Computed values

compound, symmetry, method, E_f [eV atom⁻¹]
NaZnAlF6, P-31c, r²SCAN, -3.3
AgCu, "P63/mmc, No. 194", MS2, 0.4